Computed values

BaIn4Y3 (No. 123) was studied in GGA-PBE, where its unit cell volume (Z = 1) equals 234.6 Å³.
Co2Cr3NSi (No. 227) was studied in GGA-PBEsol, where its unit cell volume equals 1117 Å³ and its number of atoms in the cell equals 112.
CuSc6SeTe (No. 174) was studied in r2SCAN+SOC, where its unit cell volume equals 188.0 Å³ and its number of atoms in the cell equals 9.
Within r2SCAN meta-GGA, YB6C2 (Cmmm) is found to have a unit cell volume (36 atoms) of 358.2 Å³.
Within rVV10, B5Ga3N6P2 (No. 156) is found to have a unit cell volume of 221.5 Å³, a number of atoms in the cell of 16 and a volume per atom of 13.85 Å³.
Al4CdP4Se (No. 160) was studied in DFT-LDA, where its unit cell volume (hexagonal axes, 30 atoms) equals 636.3 Å³.
Zr2V2SiGe (I4mm) was studied in r2SCAN meta-GGA, where its unit cell volume (12 atoms) equals 199.3 Å³ and its volume per atom equals 16.61 Å³.
AuPd7Sb2 (No. 139) was studied in r2SCAN meta-GGA, where its unit cell volume equals 354.4 Å³ and its number of formula units Z equals 2.
Within SevenNet-l3i5 (machine-learned potential), Ag4Cu10NiPt (No. 6) is found to have a unit cell volume (Z = 1) of 219.9 Å³ and a volume per atom of 13.74 Å³.
Fe4ScTi (No. 216) was studied in r2SCAN meta-GGA, where its unit cell volume equals 335.3 Å³ and its number of formula units Z equals 4.
Within GGA-PBE, As4Cu7Mn (No. 38) is found to have a unit cell volume of 350.6 Å³ and a number of atoms in the cell of 24.
antiperovskite CMgNi3 was studied in CHGNet 0.3.0 (machine-learned potential), where its unit cell volume (5 atoms) equals 54.36 Å³ and its volume per atom equals 10.87 Å³.
Within rVV10, Cl6GaTi (No. 146) is found to have a unit cell volume (hexagonal axes) of 573.3 Å³, a number of formula units Z of 3 and a volume per atom of 23.89 Å³.
Cr3Nb6V2Zr (No. 65) was studied in r2SCAN meta-GGA, where its unit cell volume (24 atoms) equals 382.3 Å³.
Within r2SCAN meta-GGA, BiCu3 (No. 221) is found to have a unit cell volume of 62.44 Å³ and a number of atoms in the cell of 4.
Within SevenNet-0 (machine-learned potential), Mg2O3Zn (No. 12) is found to have a unit cell volume of 235.4 Å³ and a number of formula units Z of 4.